DFT results

cadmium zinc telluride (CdZnTe2) in I-42d by r²SCANh → unit-cell volume (16 atoms) 505.8 Å³
Cs2SbO2(PO4) in Cmcm by r²SCAN → unit-cell volume 741.6 Å³, number of atoms in the cell 40, volume per atom 18.54 Å³
indium gallium nitride (InGa3N4) in R3m by PBEsol → unit-cell volume (hexagonal axes) 296.7 Å³, number of formula units Z 3, volume per atom 12.36 Å³
vanadium niobium carbide (VNbC2) in R-3m by PBE → unit-cell volume (hexagonal axes, 12 atoms) 121.9 Å³
copper manganese tin telluride (CuMnSn2Te5) in Cmc21 by r²SCAN+rVV10 → unit-cell volume 1011 Å³, number of atoms in the cell 36
LaSbS2Br2 in P21/c by revPBE+D3 → unit-cell volume (Z = 8) 1284 Å³
Zn2Cd2SeTe3 in R3m by r²SCAN+D4 → unit-cell volume (hexagonal axes) 717.9 Å³, number of formula units Z 3, volume per atom 29.91 Å³
intermetallic BaSn6 in Cmcm by PET-OMAD-S (machine-learned potential) → unit-cell volume (28 atoms) 925.6 Å³
lammerite-β (Cu3(AsO4)2) in P21/c by r²SCAN → unit-cell volume 618.8 Å³, number of formula units Z 4, volume per atom 11.90 Å³
rhombohedral Pr2Fe17 by r²SCAN → unit-cell volume (hexagonal axes) 813.4 Å³, number of formula units Z 3, volume per atom 14.27 Å³
Sr6PbGeO2 in Pmc21 by r²SCAN → unit-cell volume 532.8 Å³, number of formula units Z 2
strontium magnesium silicide (SrMgSi) in P-6m2 by PBEsol → unit-cell volume (Z = 1) 80.80 Å³
anglesite (lead sulphate) by MS2 → unit-cell volume 317.3 Å³, number of atoms in the cell 24
Ag2HgGeS4 in Pna21 by r²SCAN → unit-cell volume (32 atoms) 741.1 Å³
intermetallic TaW in R-3m by EAM (force field) → unit-cell volume (hexagonal axes, 6 atoms) 105.1 Å³
zirconium technetium phosphide (ZrTcP) in P-62m by r²SCAN → unit-cell volume 139.0 Å³, number of atoms in the cell 9, volume per atom 15.45 Å³